1. Br2Cl4Rb2Th in I4/mmm, #139: r2SCAN+rVV10 V_zz(Cl) 0.33 ×10²¹ V/m², electric field gradient asymmetry η at the chlorine nucleus 0.26, modulus of the chlorine nuclear quadrupole coupling e²Qq/h 0.647 MHz, highest zero-field quadrupole resonance frequency of the Cl nuclei 0.327 MHz
2. AlAu6 in R-3, #148, at 5 GPa: r²SCAN optical reflectance for 589 nm light 76.36 %, extinction coefficient k at 589 nm 3.520, index of refraction n for 193 nm light 1.687, extinction coefficient k at 193 nm 1.488